Simulation summary

Compound & Space group & Functional & Result \\
\hline
tetragonal YAuF6 & P422, no. 89 & DFT-r2SCAN & volume of the unit cell (32 atoms) 467.5 Å³ \\
orthorhombic Ag2TeS & Cmc2_1, no. 36 & MACE-MPA-0 (machine-learned potential) & volume of the unit cell 413.4 Å³; number of atoms in the cell 16 \\
rhombohedral LiNbWO6 & R3, no. 146 & DFT-r2SCAN & volume of the unit cell (hexagonal axes) 314.6 Å³; number of formula units Z 3; volume per atom 11.65 Å³ \\
rhombohedral YScS2 & R-3m, no. 166 & DFT-r2SCAN & volume of the unit cell (hexagonal axes) 465.4 Å³; number of formula units Z 6 \\